compound, case, method, heat of adsorption [kJ/mol], barrier through the crystal [RT]
"SiO2 (CFI framework, T = 370 K, p = 1 bar)", undiluted SF6 feed, PBE-D4, 40.2, 1.19